DFT results

| formula | space group | theory | result |
|---|---|---|---|
| Cu2PdI4 | I4/m | r2SCAN+rVV10 | ρ_calc 5.78 g cm⁻³; cohesive energy 2.81 eV/atom |
| TlGaF6 | R-3 | r2SCAN | ρ_calc 6.05 g cm⁻³; E_hull (compound itself excluded from the hull) 14 meV per atom; cohesive energy 3.71 eV/atom |
| strontium metavanadate (SrV₂O₆) | Cmce, #64 | r2SCAN+rVV10 | ρ_calc 3.38 g cm⁻³; E_hull (compound itself excluded from the hull) 53 meV per atom; cohesive energy 6.03 eV/atom |
| cobalt diboride (CoB₂) | Pnma, #62 | r2SCAN | ρ_calc 6.18 g cm⁻³; E_hull (compound itself excluded from the hull) 147 meV per atom; cohesive energy 5.75 eV/atom; total DOS at the Fermi energy 0.32 per eV per atom |
| HgIn | R-3m | r2SCAN | ρ_calc 10.16 g cm⁻³; cohesive energy 1.45 eV/atom; total DOS at the Fermi energy 0.43 per eV per atom |
| BrPb₂Te₂Tl | I4/mmm, #139 | r2SCAN+rVV10 | ρ_calc 7.57 g cm⁻³; cohesive energy 3.12 eV/atom |
| Ba₂CsF₆K | P2₁/m, #11 | r2SCAN | ρ_calc 4.34 g cm⁻³; E_hull (compound itself excluded from the hull) 38 meV per atom; cohesive energy 4.72 eV/atom |
| Li2AlSi3 | P-4m2 | r2SCAN | ρ_calc 2.07 g cm⁻³; E_hull (compound itself excluded from the hull) 154 meV per atom; cohesive energy 3.50 eV/atom; total DOS at the Fermi energy 0.22 per eV per atom |